Calculated properties

crystal	symmetry	case	method	remark	result
intermetallic WRu2Zn	No. 225	-	DFT-r2SCAN	-	lattice parameter a 6.077 Å; crystallographic density D_x 13.36 g cm⁻³; mean nearest-neighbor separation 2.632 Å
intermetallic Nb5Rh4Ir	No. 123	-	DFT-r2SCAN	-	electronic density of states at the Fermi level N(E_F) 0.80 per eV per atom
CdIn4Sb4Se	No. 160	at 600 K	r2SCAN+rVV10	-	lattice component of thermal conductivity (κ_l) 2.8 W/(m K); monoisotopic lattice thermal conductivity 2.8 W/(m K); κ_L at 100 nm grain size 1.6 W/(m K); lattice contribution to the thermal diffusivity 2.2 mm²/s; heat capacity at constant volume (C_v) 1.23 MJ/(m³ K); heat-capacity-weighted mean anharmonic linewidth relative to frequency (%) 4.2
PtAg3Au4	Immm	-	DFT-r2SCAN	-	N(E_F) with SOC 0.28 per eV per atom
intermetallic Ba5InGa5	No. 187	-	DFT-r2SCAN	-	shear elastic modulus 17.8 GPa; E-modulus 43.8 GPa; Poisson's ratio 0.23; crystallographic density D_x 5.37 g cm⁻³; bulk modulus under hydrostatic loading 26.7 GPa; A^U 0.11
C6H16N2O10Te2V2	No. 2	-	r2SCAN+rVV10	-	electron effective mass along [100] 1.9 m_e; effective electron mass along a direction 3° from [010] 3.2 m_e
lanthanum rhodium germanide (La4Rh3Ge)	No. 25	-	DFT-r2SCAN	-	worst-axis resistivity scaling figure of merit ρ_0 × λ 31.5 ×10⁻¹⁶ Ω m²
intermetallic Hf3Co2Ga3	No. 189	-	DFT-r2SCAN	-	N(E) within ~0.2 eV of E_F 0.483 states/eV per atom
B2Cl3I3	Pm	-	DFT (LDA)	-	lowest zone-center optical phonon frequency (negative if imaginary) 23.89 cm-1
Tl2AsHSe4	No. 1	-	r2SCAN+rVV10	-	zz component of the As electric-field-gradient tensor in its principal axis system 3.96 ×10²¹ V/m²; asymmetry parameter of the electric field gradient at As 0.59; magnitude of the As quadrupole coupling constant 29.8 MHz; highest NQR transition frequency for As 15.7 MHz; zz component of the H electric-field-gradient tensor in its principal axis system 1.48 ×10²¹ V/m²; asymmetry parameter of the electric field gradient at H 0.11
CaPd5Ga2	Immm	-	DFT-r2SCAN	-	ħω_p (intraband, unscreened) 4.59 eV; smallest principal Drude plasma energy ħω_p 3.59 eV; localized surface plasmon resonance quality factor −ε_1/ε_2 at 633 nm 0.18; opaque-surface solar absorptance α_sol 38 %; VLT (10 nm film) 22 %; bandwidth of hyperbolic dispersion 0.00 eV
Na2SiTeO6	No. 146	-	DFT-HSE06	-	computed direct band gap 5.40 eV; computed band-gap energy (incl. SOC) 5.26 eV
ordered CdSe0.75S0.25	No. 31	vacant S site (Va(S))	r2SCAN+rVV10 with HSE06 band edges	further charges may be stable	transition level ε(+2/0) measured from the VBM 0.82 eV; transition level ε(+2/0) measured down from the CBM 0.91 eV
crystalline AlMg gate on a-Al2O3	-	-	r2SCAN with HSE06 band edges	a learned potential made the glass; doubtful	Schottky barrier Φ_p 5.11 eV
RbNaTeBr4Cl2	No. 5	-	DFT-PBEsol	-	electron effective mass m* 1.39 m_e
SnSb2Te4	No. 166	-	r2SCAN+rVV10	-	electron effective mass m* 0.16 m_e
cubic Mg2Ge(111) deposited on hexagonal AcCl3(10-10)	-	-	r2SCAN+rVV10	-	work of separation per unit area 0.32 J m-2; shortest interatomic distance across the interface 2.67 Å; interfacial dipole -0.42 eV
SnGeS3	No. 14	-	r2SCAN+rVV10	-	monolayer thickness t (top to bottom atomic plane) 7.29 Å; bulk interlayer spacing 7.06 Å; d_min (interlayer, atom to atom) 3.56 Å
titanium gallium germanide (Ti4GaGe7)	No. 119	-	DFT-r2SCAN	metallic, and in good metals electrons carry most of the heat	Pugh's ductility index (B/G) 1.37; longitudinal sound velocity 5.92 km/s; shear-wave speed c_s 3.60 km/s; average sound speed v_avg 3.98 km/s; Debye temp. 471 K; glass limit of κ_lat 1.2 W/(m K)
Ca4Pt3Bi8	P-4m2	-	r2SCAN+rVV10	-	electronic density of states at the Fermi level N(E_F) 0.51 per eV per atom
intermetallic La6PtSn2	No. 189	119Sn nuclear gamma resonance (NGR) spectrum	DFT-r2SCAN	-	Sn isomer shift δ (vs. CaSnO3 or SnO2) 1.88 mm/s
lanthanum rhodium copper germanide (La2RhCu3Ge4)	No. 115	-	DFT-r2SCAN	-	optical dielectric constant (real part, 633 nm) -1.4; imaginary permittivity ε″ at 633 nm 17
In2Se2BrI	No. 8	-	r2SCAN+D3(BJ)	-	lowest zone-center optical phonon frequency (negative if imaginary) 24.47 cm-1
MnP-type ZrTe	Pnma	-	DFT-HSE06	-	computed energy band gap 0.0 eV